{"compound": "VCoNi14", "space_group": "Amm2", "method": "DFT-r2SCAN", "field gradient Vzz (V) [×10²¹ V/m²]": -1.13, "field gradient's asymmetry (V)": 0.37, "quadrupole coupling size (V) [MHz]": 1.43, "highest NQR line (V) [MHz]": 0.301, "field gradient Vzz (Co) [×10²¹ V/m²]": 0.94, "field gradient's asymmetry (Co)": 0.92}